{"compound": "Ti3Cr3Si2", "space_group": "R32", "method": "r2SCAN", "unit-cell volume (hexagonal axes, 24 atoms) [Å³]": 316.9}
{"compound": "MnCo2Sn3", "space_group": "Cmmm", "method": "HSEsol", "remark": "doubtful: it relaxed to a cell whose proportions differ from the given one's by over 8%", "unit-cell volume [Å³]": 224.8, "number of formula units Z": 2, "volume per atom [Å³]": 18.74}
{"compound": "coloradoite (mercury(II) telluride)", "method": "SCAN", "unit-cell volume (Z = 4) [Å³]": 272.8, "volume per atom [Å³]": 34.10}
{"compound": "Ba3Cr2O8", "space_group": "R-3m", "method": "r2SCAN", "unit-cell volume (hexagonal axes, Z = 3) [Å³]": 611.5}
{"compound": "NbSi2C3", "space_group": "P63mc", "method": "r2SCAN", "unit-cell volume [Å³]": 139.6, "number of formula units Z": 2, "volume per atom [Å³]": 11.63}
{"compound": "KBaP", "space_group": "F-43m", "method": "r2SCAN", "unit-cell volume [Å³]": 445.8, "number of atoms in the cell": 12}
{"compound": "YInGa2Al4O12", "space_group": "R3", "method": "SevenNet-0 (machine-learned potential)", "unit-cell volume (hexagonal axes) [Å³]": 623.9, "number of atoms in the cell": 60}
{"compound": "Cs4BiSbO5", "space_group": "Cm", "method": "MACE-MPA-0+D3(BJ) (machine-learned potential)", "unit-cell volume [Å³]": 616.5, "number of formula units Z": 2, "volume per atom [Å³]": 28.02}
{"compound": "HfCuZn4", "space_group": "Cmmm", "method": "r2SCAN", "unit-cell volume (12 atoms) [Å³]": 178.2}
{"compound": "Ba2Mn2CoNiP4", "space_group": "C222", "method": "MACE-MPA-0 (machine-learned potential)", "unit-cell volume (Z = 2) [Å³]": 369.0, "volume per atom [Å³]": 18.45}
{"compound": "GeSb4S8", "space_group": "F-43m", "method": "r2SCAN", "unit-cell volume [Å³]": 1381, "number of atoms in the cell": 52, "volume per atom [Å³]": 26.55}
{"compound": "In2Ga4As3Sb3", "space_group": "P31m", "method": "r2SCAN", "unit-cell volume (12 atoms) [Å³]": 331.6}